Computed values

1. CaRhNiGe2 (space group I-4m2), on the lattice of CaRhNiSi2: HSE06 hybrid DFT density of states within about 0.2 eV of the Fermi energy 0.436 states/eV per atom